Task: estimate the PBEsol+DMFT result for MoLi2Cu2O4 (space group No. 12).
Answer: electronic heat capacity coefficient γ 7.776 mJ/(mol K²)

Q: What does PBEsol+DMFT give for Zr2FeZn (space group P4/mmm)?
A: The electronic heat capacity coefficient γ is 19.016 mJ/(mol K²).

Task: estimate the PBEsol+DMFT result for CuRhZrSc (space group No. 216) ((001) biaxial strain, ε = +0.75%).
Answer: electronic heat capacity coefficient γ 6.932 mJ/(mol K²)

Task: estimate the PBEsol+DMFT result for CaFeRuGe2 (space group I-4m2).
Answer: electronic heat capacity coefficient γ 56.25 mJ/(mol K²)

Q: What does PBEsol+DMFT give for NiPdCo2Ru4 (space group No. 38)?
A: The electronic heat capacity coefficient γ is 64.280 mJ/(mol K²).

Task: estimate the PBEsol+DMFT result for AlPd2Y3 (space group No. 123).
Answer: electronic heat capacity coefficient γ 8.832 mJ/(mol K²)

Task: estimate the PBEsol+DMFT result for InPtTi6 (space group No. 200) (under 6 GPa).
Answer: electronic heat capacity coefficient γ 28.816 mJ/(mol K²)

Task: estimate the PBEsol+DMFT result for PbNi2Co (space group No. 123).
Answer: electronic heat capacity coefficient γ 50.48 mJ/(mol K²)

Task: estimate the PBEsol+DMFT result for Pb2CrHf6 (space group No. 189).
Answer: electronic heat capacity coefficient γ 17.280 mJ/(mol K²)

Q: What does PBEsol+DMFT give for Al6GaInRh8 (space group No. 139)?
A: The electronic heat capacity coefficient γ is 12.40 mJ/(mol K²).

Task: estimate the PBEsol+DMFT result for NbTaN2 (space group No. 51).
Answer: electronic heat capacity coefficient γ 1.996 mJ/(mol K²)

Task: estimate the PBEsol+DMFT result for Mo2SnS6 (space group P-3m1) (on the lattice of Zr2SnS6).
Answer: electronic heat capacity coefficient γ 26.433 mJ/(mol K²)

Task: estimate the PBEsol+DMFT result for AlTaNb2 (space group No. 123).
Answer: electronic heat capacity coefficient γ 6.820 mJ/(mol K²)

Task: estimate the PBEsol+DMFT result for GaNbZrC (space group No. 187) (P-6m2 ordering, 33% unlike pairs).
Answer: electronic heat capacity coefficient γ 3.204 mJ/(mol K²)

Q: What does PBEsol+DMFT give for the (100) surface of W2CoPt (space group I4/mmm) (3.8 Å film)?
A: The electronic heat capacity coefficient γ is 10.492 mJ/(mol K²).

Task: estimate the PBEsol+DMFT result for CoIrSi4 (space group R-3m).
Answer: electronic heat capacity coefficient γ 4.782 mJ/(mol K²)

Q: What does PBEsol+DMFT give for Ni2LuCaAs2 (space group No. 164)?
A: The electronic heat capacity coefficient γ is 4.974 mJ/(mol K²).

Q: What does PBEsol+DMFT give for NbO2 (space group No. 141)?
A: The electronic heat capacity coefficient γ is 2.073 mJ/(mol K²).

Task: estimate the PBEsol+DMFT result for NiPt2Co3 (space group No. 156).
Answer: electronic heat capacity coefficient γ 144.54 mJ/(mol K²)

Task: estimate the PBEsol+DMFT result for Al3Ni2 (space group No. 139).
Answer: electronic heat capacity coefficient γ 3.140 mJ/(mol K²)

Task: estimate the PBEsol+DMFT result for Ta4RhSn (space group I422).
Answer: electronic heat capacity coefficient γ 13.080 mJ/(mol K²)

Task: estimate the PBEsol+DMFT result for WCuS4 (space group No. 13) (under 2 GPa).
Answer: electronic heat capacity coefficient γ 8.124 mJ/(mol K²)

Task: estimate the PBEsol+DMFT result for NiSi2P3 (space group No. 44) (-3% [001] uniaxial strain).
Answer: electronic heat capacity coefficient γ 4.656 mJ/(mol K²)

Q: What does PBEsol+DMFT give for TiSb3P (space group No. 6)?
A: The electronic heat capacity coefficient γ is 8.830 mJ/(mol K²).

Q: What does PBEsol+DMFT give for Ni4PdCo (space group No. 156)?
A: The electronic heat capacity coefficient γ is 103.98 mJ/(mol K²).

Task: estimate the PBEsol+DMFT result for a sheet of NiSe (space group P-3m1) (4 layers).
Answer: electronic heat capacity coefficient γ 5.588 mJ/(mol K²)

Q: What does PBEsol+DMFT give for MoW2Ru9 (space group P-3m1)?
A: The electronic heat capacity coefficient γ is 28.93 mJ/(mol K²).

Task: estimate the PBEsol+DMFT result for B19 AuTi (+1.5% biaxial strain parallel to (001), zero out-of-plane strain).
Answer: electronic heat capacity coefficient γ 16.656 mJ/(mol K²)

Task: estimate the PBEsol+DMFT result for TiVTaC3 (space group Imm2).
Answer: electronic heat capacity coefficient γ 5.934 mJ/(mol K²)

Task: estimate the PBEsol+DMFT result for Zr2Co6B (space group Fm-3m).
Answer: electronic heat capacity coefficient γ 35.028 mJ/(mol K²)

Q: What does PBEsol+DMFT give for NiCoIrV (space group No. 47)?
A: The electronic heat capacity coefficient γ is 18.520 mJ/(mol K²).

Q: What does PBEsol+DMFT give for Sr2Pd4Si3 (space group I-4m2)?
A: The electronic heat capacity coefficient γ is 16.011 mJ/(mol K²).